r2SCAN predicts that LiAg₅Sb₂O₈ (space group No. 81) has a cell volume per atom of 14.7 Å³/atom.

r²SCAN+U predicts that BaPbCu2F8 (space group I422) has a cell volume per atom of 15.5 Å³/atom.

LAK gives Ga₃BN₂P₂ (space group No. 115) a cell volume per atom of 13.8 Å³/atom.

HSE06 predicts that Y₄Zr intermetallic (space group No. 87) has a cell volume per atom of 30.9 Å³/atom.